Simulation summary

[PBEsol] MoCrW2O12 (space group Imm2): unit cell volume (32 atoms) = 436.3 Å³
[r2SCAN] Ca3PbS4 (space group Cmmm): unit cell volume (Z = 2) = 387.3 Å³
[PBEsol] Zr3Hf3O2 (space group C2): unit cell volume = 272.6 Å³, number of atoms in the cell = 16
[PBEsol] PtHf8 (space group I4/mmm): unit cell volume (Z = 2) = 365.5 Å³
[PBE] BiPt2Y2Sb (space group P-4m2): unit cell volume = 149.2 Å³, number of formula units Z = 1
[MACE-MPA-0 (machine-learned potential)] LaGa3Al2 (space group P-3m1): unit cell volume = 122.3 Å³, number of atoms in the cell = 6
[r2SCAN] In2IrEuLi2 (space group Cmcm): unit cell volume = 567.8 Å³, number of formula units Z = 4, volume per atom = 23.66 Å³
[r2SCAN] Ta3Fe5O15 (space group C2/c): unit cell volume = 1126 Å³, number of formula units Z = 4, volume per atom = 12.24 Å³
[LDA] anti-rutile dititanium nitride: unit cell volume = 70.48 Å³, number of formula units Z = 2
[r2SCAN] Fe2Co2Sr4O11 (space group Immm): unit cell volume = 456.8 Å³, number of formula units Z = 2
[MACE-MPA-0 (machine-learned potential)] Zr3GeSi2N8 (space group Pm): unit cell volume = 195.6 Å³, number of atoms in the cell = 14
[optB88-vdW] RuCrTa2 (space group P4/mmm): unit cell volume (Z = 1) = 61.29 Å³